Computed values

When anti-CdCl2-type Cs2O (space group R-3m) (+3% biaxial strain in the (0001) plane) is calculated with PET-OMat-S (machine-learned potential), the energy relative to the unstrained cell is 4.636 meV/atom and the mean in-plane stress, positive in tension is 0.651 GPa.
When monoclinic Fe5Co3NiPd (space group Cm) (uniaxial strain ∥ [010]: +1.5%) is calculated with SevenNet-0 (machine-learned potential), the energy relative to the unstrained cell is 1.219 meV/atom and the uniaxial stress, positive in tension is 2.301 GPa.